Q: What does r2SCAN+rVV10 give for TlLuSe2 (space group R-3m, rhombohedral)?
A: The calculated minimum vertical gap between the valence and conduction bands is 2.29 eV.

Q: What does PBE give for MnFe2P (space group I-4)?
A: The volumetric mass density is 7.26 g/cc, the formation energy with respect to competing phases is 62 meV per atom, the crystal binding energy relative to isolated atoms is 4.66 eV atom⁻¹ and the density of states at the Fermi level is 0.95 per eV per atom.

Q: What does r²SCAN give for NaCdF3 (space group Pnma)?
A: The bulk modulus B is 60 GPa.

Task: estimate the r²SCAN result for BaAu2As2 (space group I4/mmm, tetragonal).
Answer: solar-weighted absorptance of a planar surface 51 %, −ε′/ε″ (555 nm) 0.00, optical reflectance for 555 nm light 45 %, visible light transmittance of a film 10 nm thick 30 % and variation of reflectance R with polarisation at 555 nm 17 points

Task: estimate the PBEsol result for rock salt ThC (compare: elements).
Answer: volume V from the PBE functional revised for solids (PBEsol) 18.55 Å3/atom and PBEsol formation enthalpy ΔHf at 0 K -0.263 eV atom⁻¹
In experiments on it, the formation enthalpy is -29.6 kcal/mol (298.15 K, combustion calorimetry).

Q: What does r2SCAN+U give for Co2CrSbO6 (space group R3, rhombohedral)?
A: The largest local moment is 2.59 μB, the μ0M is 0.33 T and the energy of the lowest non-ferromagnetic order relative to the ferromagnetic state is -37 meV per magnetic atom.

Q: What does r²SCAN give for YZn2Ga6P8 (space group R-3m, rhombohedral)?
A: The volumetric mass density is 4.28 g/cc, the formation energy with respect to competing phases is 41 meV per atom and the density of states at the Fermi level is 0.14 per eV per atom.

Task: estimate the PBE0 result for LiPbLuF6 (space group P-6, hexagonal).
Answer: calculated minimum vertical gap between the valence and conduction bands 6.29 eV, bandgap calculated with spin–orbit coupling (SOC) 5.94 eV, volumetric mass density 7.17 g/cc and formation energy with respect to competing phases 85 meV per atom

Q: What does r²SCAN give for inverse spinel Mg2TiO4 (space group Imma, orthorhombic)?
A: The calculated minimum vertical gap between the valence and conduction bands is 3.16 eV.

Q: What does r2SCAN+rVV10 give for CaPt2Al2 (space group P4/nmm, tetragonal)?
A: The solar-weighted absorptance of a planar surface is 31 %, the middle principal plasma frequency normalised by the highest is 1 and the spectrally averaged (400–700 nm) volume-normalised absorption of a small nanosphere in water is 28.0 μm² per μm³.

Task: estimate the r²SCAN result for Ni2SnP (space group Pnma, orthorhombic).
Answer: volumetric mass density 7.65 g/cc, formation energy with respect to competing phases -2 meV per atom, crystal binding energy relative to isolated atoms 4.38 eV atom⁻¹ and density of states at the Fermi level 0.30 per eV per atom

Task: estimate the PET-OMAD-S (machine-learned potential) result for hexagonal Na3Sb (space group P6_3/mmc, hexagonal).
Answer: GH 12.78 GPa, VRH-averaged elastic modulus E 31.46 GPa, elastic stiffness constant C11 41.84 GPa, elastic stiffness constant C12 13.82 GPa, elastic stiffness constant C13 4.66 GPa and elastic stiffness constant C33 45.71 GPa